Simulation summary

Task: estimate the DFT (r2SCAN) result for BCaRu2Sn2 [P4/mmm].
Answer: Fermi-level DOS projected onto Ca 3d orbitals (per eV per Ca atom) 0.40, Fermi-level DOS projected onto Ru 4d orbitals (per eV per Ru atom) 0.39, Fermi-level DOS projected onto Sn 5s orbitals (per eV per Sn atom) 0.030, Fermi-level DOS projected onto Sn 5p orbitals (per eV per Sn atom) 0.24 and Fermi-level DOS projected onto B 2p orbitals (per eV per B atom) 0.043

Q: What does r2SCAN+rVV10 give for C15H11ClO2 [P-1]?
A: The electron effective mass m_e* (9° off the b-axis) is 4.4 mₑ, the electron effective mass along a direction 11° from [100] is 10 mₑ and the electron effective mass m_e* at 4° from the (001) normal is 50 mₑ.

Q: What does DFT (r2SCAN) give for Na2LiAsBr6 [R3]?
A: The r2SCAN gap without SOC is 3.46 eV.

Task: estimate the r2SCAN+rVV10 result for Lu2Ti2O7(100) on an Ag2BaGeS4(001) substrate.
Answer: ideal work of separation (W_sep) 0.99 J/m2, shortest interatomic distance across the interface 2.16 angstrom and potential step due to the interface dipole -0.26 eV